DFT results

- SnGe<sub>2</sub>O<sub>6</sub> [C2/c, no. 15], +1% (001) biaxial strain, out-of-plane dimension fixed: HSE06@PBE computed E<sub>g</sub>^dir 4.062 eV
- NiCoSe2 [P-4m2], double counting: fixed, kelvin: 600: PBEsol+DMFT at 600 K with a fixed double counting, paramagnetic DMFT bandgap E<sub>g</sub> in the PM phase 0.0 eV, correlation-induced mass enhancement calculated with DMFT 1.6, Sommerfeld coefficient γ per formula unit from DMFT 23.8 mJ/(mol K²), largest persistent on-site moment along one axis in the paramagnetic DMFT solution 0.7 μ_B, largest equal-time local moment along one axis in DMFT 1.63 μ_B